| formula | symmetry | system | functional | remark | result |
|---|---|---|---|---|---|
| AcNaTe2 | No. 194 | - | PBEsol | - | total (electronic + ionic) dielectric constant 15.5 |
| GaAs0.375P0.625/Al0.6875Ga0.3125As on GaAs(001) | - | - | HSE06 with spin–orbit coupling | - | conduction-band edge of Al0.6875Ga0.3125As above that of GaAs0.375P0.625 0.0458 eV; valence-band edge of GaAs0.375P0.625 above that of Al0.6875Ga0.3125As 0.227 eV; theoretical energy gap of GaAs0.375P0.625 1.68 eV; theoretical energy gap of Al0.6875Ga0.3125As 1.95 eV |
| Ir3Ni | No. 139 | - | r2SCAN | - | elastic constant C11 493 GPa; elastic constant C12 245 GPa; elastic constant C13 242 GPa; elastic constant C33 524 GPa; elastic constant C44 215 GPa; elastic constant C66 210 GPa |
| Ba2HfLa4Mg3O18Ta2 | No. 14 | - | r2SCAN | - | heat of formation -3.46 eV atom⁻¹ |
| Br8KLa2Li | No. 10 | - | r2SCAN+rVV10 | - | nearest-neighbour bond length d(Li–Br) 2.72 angstrom; nearest-neighbour bond length d(La–Br) 2.88 angstrom; nearest-neighbour bond length d(K–Br) 3.18 angstrom |
| Cs2Hg3Sn2S8 | P-1 | - | r2SCAN with spin–orbit coupling | - | valence-band spin splitting Δv 0.00 meV; linear spin-splitting coefficient for holes 0.00 eV Å; conduction-band spin splitting 0.00 meV; conduction-band spin-splitting coefficient α 0.00 eV Å |
| P8Si7 | No. 12 | - | HSE06 | - | heat of formation -0.15 eV atom⁻¹ |
| Br2CaN2 | No. 12 | - | r2SCAN+rVV10 | - | average volume per atom 28.6 Å^3/atom |
| Ga3Ru4Zr | No. 166 | - | r2SCAN | - | interband contribution to ε2 at 0.5 eV 62; interband contribution to ε2 at 0.75 eV 26; interband contribution to ε2 at 1 eV 17; interband contribution to ε2 at 1.25 eV 13; interband contribution to ε2 at 1.5 eV 16; interband contribution to ε2 at 2 eV 17 |
| Dy2Ni2In | Cmmm | - | r2SCAN | - | In 5p electron count per atom (filled states) 2.3; In 5p-band center vs. EF (occupied states) -2.09 eV |
| Bi2O7Si2 | No. 12 | point defect F_O, 8j position, fractional coordinates 0.25, 0.15, 0.25, at the defect's most favourable allowed chemical potentials | r2SCAN with HSE06 band edges | further charges may be stable | defect formation energy with EF halfway between the VBM and CBM -0.07 eV |
| LiSr2Ge3 | Fmmm | - | HSE06 with spin–orbit coupling | - | intrinsic c-axis thermopower at 300 K -34 μV/K; intrinsic c-axis thermopower at 600 K -72 μV/K; intrinsic c-axis thermopower at 900 K -102 μV/K |